First-principles data

1. BaPtSb2 in Cmcm: r2SCAN+rVV10 optical absorption per unit volume of a small spherical particle in water between 400 and 700 nm 19 μm²/μm³, optical absorption per unit volume of a small spherical particle in water between 700 and 1350 nm 7.5 μm²/μm³
2. ScIr3Si7 in R-3c: r²SCAN optical absorption per unit volume of a small spherical particle in water between 400 and 700 nm 6.8 μm²/μm³, optical absorption per unit volume of a small spherical particle in water between 700 and 1350 nm 1.8 μm²/μm³
3. Ru2CeP2 in I4/mmm, #139: r²SCAN optical absorption per unit volume of a small spherical particle in water between 400 and 700 nm 14 μm²/μm³, optical absorption per unit volume of a small spherical particle in water between 700 and 1350 nm 4.1 μm²/μm³
4. SnCoSc3 in P6_3/mmc, #194: r²SCAN optical absorption per unit volume of a small spherical particle in water between 400 and 700 nm 12 μm²/μm³, optical absorption per unit volume of a small spherical particle in water between 700 and 1350 nm 4.5 μm²/μm³
5. AuLa4AsS2 in P2/m, #10: r2SCAN+rVV10 optical absorption per unit volume of a small spherical particle in water between 400 and 700 nm 19 μm²/μm³, optical absorption per unit volume of a small spherical particle in water between 700 and 1350 nm 13 μm²/μm³
6. SnCoTh in P-62m, #189: r²SCAN optical absorption per unit volume of a small spherical particle in water between 400 and 700 nm 9.8 μm²/μm³, optical absorption per unit volume of a small spherical particle in water between 700 and 1350 nm 3.1 μm²/μm³
7. RhZrSi in P-62m, #189: r²SCAN optical absorption per unit volume of a small spherical particle in water between 400 and 700 nm 12 μm²/μm³, optical absorption per unit volume of a small spherical particle in water between 700 and 1350 nm 4.1 μm²/μm³
8. ZnPtRuHf in F-43m, #216: r²SCAN optical absorption per unit volume of a small spherical particle in water between 400 and 700 nm 13 μm²/μm³, optical absorption per unit volume of a small spherical particle in water between 700 and 1350 nm 4.3 μm²/μm³
9. ZnAu4AgMg2 in P4/mmm, #123: r²SCAN optical absorption per unit volume of a small spherical particle in water between 400 and 700 nm 13 μm²/μm³, optical absorption per unit volume of a small spherical particle in water between 700 and 1350 nm 1.9 μm²/μm³
10. Ni21Mg2P6 in Fm-3m, #225: r²SCAN optical absorption per unit volume of a small spherical particle in water between 400 and 700 nm 18 μm²/μm³, optical absorption per unit volume of a small spherical particle in water between 700 and 1350 nm 4.6 μm²/μm³
11. Ga2PtNi3Y2 in P3m1, #156: r²SCAN optical absorption per unit volume of a small spherical particle in water between 400 and 700 nm 23 μm²/μm³, optical absorption per unit volume of a small spherical particle in water between 700 and 1350 nm 6.0 μm²/μm³
12. Eu3HgO in Pm-3m: r2SCAN+rVV10 optical absorption per unit volume of a small spherical particle in water between 400 and 700 nm 31 μm²/μm³, optical absorption per unit volume of a small spherical particle in water between 700 and 1350 nm 11 μm²/μm³
13. Al2AgPtTi2 in P-6m2, #187: r²SCAN optical absorption per unit volume of a small spherical particle in water between 400 and 700 nm 18 μm²/μm³, optical absorption per unit volume of a small spherical particle in water between 700 and 1350 nm 5.0 μm²/μm³
14. Pd2AgTe3 in P-3m1, #164: r²SCAN optical absorption per unit volume of a small spherical particle in water between 400 and 700 nm 17 μm²/μm³, optical absorption per unit volume of a small spherical particle in water between 700 and 1350 nm 3.3 μm²/μm³
15. Sn2AlNi7As2 in I4/mmm, #139: r²SCAN optical absorption per unit volume of a small spherical particle in water between 400 and 700 nm 16 μm²/μm³, optical absorption per unit volume of a small spherical particle in water between 700 and 1350 nm 3.8 μm²/μm³
16. CaYCo4Ge4 in P4/mmm: r²SCAN optical absorption per unit volume of a small spherical particle in water between 400 and 700 nm 17 μm²/μm³, optical absorption per unit volume of a small spherical particle in water between 700 and 1350 nm 6.7 μm²/μm³
17. GeNbS2 in P63/mmc: r²SCAN optical absorption per unit volume of a small spherical particle in water between 400 and 700 nm 13 μm²/μm³, optical absorption per unit volume of a small spherical particle in water between 700 and 1350 nm 8.3 μm²/μm³
18. Al12Sr in I4/mmm, #139: r²SCAN optical absorption per unit volume of a small spherical particle in water between 400 and 700 nm 4.5 μm²/μm³, optical absorption per unit volume of a small spherical particle in water between 700 and 1350 nm 1.4 μm²/μm³
19. PdRhMnSc in F-43m, #216: r²SCAN optical absorption per unit volume of a small spherical particle in water between 400 and 700 nm 19 μm²/μm³, optical absorption per unit volume of a small spherical particle in water between 700 and 1350 nm 6.2 μm²/μm³
20. Ca2TiPt7P3 in I-4m2: r²SCAN optical absorption per unit volume of a small spherical particle in water between 400 and 700 nm 14 μm²/μm³, optical absorption per unit volume of a small spherical particle in water between 700 and 1350 nm 4.2 μm²/μm³
21. InAu3Ba4 in Pmm2, #25: r²SCAN optical absorption per unit volume of a small spherical particle in water between 400 and 700 nm 36 μm²/μm³, optical absorption per unit volume of a small spherical particle in water between 700 and 1350 nm 8.9 μm²/μm³
22. La3SeS2 in Immm, #71: r2SCAN+rVV10 optical absorption per unit volume of a small spherical particle in water between 400 and 700 nm 44 μm²/μm³, optical absorption per unit volume of a small spherical particle in water between 700 and 1350 nm 13 μm²/μm³
23. CuNi5 in P4/mmm, #123: r²SCAN optical absorption per unit volume of a small spherical particle in water between 400 and 700 nm 15 μm²/μm³, optical absorption per unit volume of a small spherical particle in water between 700 and 1350 nm 3.5 μm²/μm³
24. V6CN3 in R3, #146: r²SCAN optical absorption per unit volume of a small spherical particle in water between 400 and 700 nm 14 μm²/μm³, optical absorption per unit volume of a small spherical particle in water between 700 and 1350 nm 4.2 μm²/μm³
25. Sn4Cu3PdLa2 in P-4m2, #115: r²SCAN optical absorption per unit volume of a small spherical particle in water between 400 and 700 nm 19 μm²/μm³, optical absorption per unit volume of a small spherical particle in water between 700 and 1350 nm 6.8 μm²/μm³
26. In2Pd9Zr in P4/mmm, #123: r²SCAN optical absorption per unit volume of a small spherical particle in water between 400 and 700 nm 13 μm²/μm³, optical absorption per unit volume of a small spherical particle in water between 700 and 1350 nm 4.2 μm²/μm³
27. Ag5Mg4Y in P4/mmm, #123: r²SCAN optical absorption per unit volume of a small spherical particle in water between 400 and 700 nm 22 μm²/μm³, optical absorption per unit volume of a small spherical particle in water between 700 and 1350 nm 3.2 μm²/μm³
28. SnNi3 in Pmmn, #59: r²SCAN optical absorption per unit volume of a small spherical particle in water between 400 and 700 nm 25 μm²/μm³, optical absorption per unit volume of a small spherical particle in water between 700 and 1350 nm 5.1 μm²/μm³
29. VNdGe3 in P6_3/mmc, #194: r²SCAN optical absorption per unit volume of a small spherical particle in water between 400 and 700 nm 8.0 μm²/μm³, optical absorption per unit volume of a small spherical particle in water between 700 and 1350 nm 2.4 μm²/μm³
30. Heusler SnCuRh2 in Fm-3m, #225: r²SCAN optical absorption per unit volume of a small spherical particle in water between 400 and 700 nm 19 μm²/μm³, optical absorption per unit volume of a small spherical particle in water between 700 and 1350 nm 5.7 μm²/μm³
31. AgHfB in Cmcm, #63: r²SCAN optical absorption per unit volume of a small spherical particle in water between 400 and 700 nm 15 μm²/μm³, optical absorption per unit volume of a small spherical particle in water between 700 and 1350 nm 5.9 μm²/μm³
32. Zn2Pd2CaBa in P-3m1, #164: r²SCAN optical absorption per unit volume of a small spherical particle in water between 400 and 700 nm 27 μm²/μm³, optical absorption per unit volume of a small spherical particle in water between 700 and 1350 nm 6.5 μm²/μm³